DFT results

CaYAsS (P4/mmm, no. 123) by rev-vdW-DF2 -> cell volume 95.16 Å³, number of atoms in the cell 4, volume per atom 23.79 Å³
CdZn$_{7}$S$_{5}$Se$_{3}$ (P3m1, no. 156) by PET-OMat-S (machine-learned potential) -> cell volume 354.9 Å³, number of atoms in the cell 16
promethium silver antimonide (PmAgSb$_{2}$) (P4/nmm, no. 129) by r2SCAN+rVV10 -> cell volume 201.2 Å³, number of formula units Z 2
Ge$_{2}$ZrHfO$_{6}$ (Pmm2, no. 25) by DFT-r2SCAN -> cell volume 138.7 Å³, number of formula units Z 1
Fe3Cu4In (Pmmm) by DFT-PBEsol -> cell volume 98.93 Å³, number of atoms in the cell 8
Cd$_{4}$GeSiO$_{8}$ (P3m1, no. 156) by MACE-MPA-0 (machine-learned potential) -> cell volume 198.1 Å³, number of formula units Z 1
BaAgZnAl2 (Imm2) by DFT-PBEsol -> cell volume (Z = 2) 224.5 Å³
Be$_{2}$GeO$_{4}$ (R-3, no. 148) by DFT-r2SCAN -> cell volume (hexagonal axes) 1194 Å³, number of atoms in the cell 126
Zr$_{3}$Sb$_{2}$O$_{3}$ (Cmcm, no. 63) by DFT-PBEsol -> cell volume 648.8 Å³, number of formula units Z 4
indium gallium antimonide (In$_{4}$GaSb$_{5}$) (I-4, no. 82) by r2SCAN+SOC -> cell volume 677.0 Å³, number of formula units Z 2
MgRh$_{4}$Ir$_{4}$ intermetallic (P-3m1, no. 164) by DFT-r2SCAN -> cell volume (36 atoms) 506.2 Å³
strontium iron ruthenium oxide (Sr$_{4}$Fe$_{3}$RuO$_{12}$) (P4/mmm, no. 123) by DFT-r2SCAN -> cell volume (Z = 1) 232.8 Å³, volume per atom 11.64 Å³
ZnGa$_{6}$SiN$_{8}$ (P-42m, no. 111) by PET-MAD-S 1.6 (machine-learned potential) -> cell volume 178.0 Å³, number of atoms in the cell 16
C6N4 (P21/c) by r2SCAN+D3(BJ) -> cell volume (Z = 2) 301.6 Å³, volume per atom 15.08 Å³
C$_{8}$H$_{8}$N$_{18}$O$_{8}$ (P-1, no. 2) by r2SCAN+rVV10 -> cell volume (42 atoms) 412.9 Å³
scandium cobalt gallium phosphide (Sc$_{3}$Co$_{2}$Ga$_{2}$P$_{4}$) (P-3m1, no. 164) by DFT-PBE -> cell volume (Z = 1) 190.4 Å³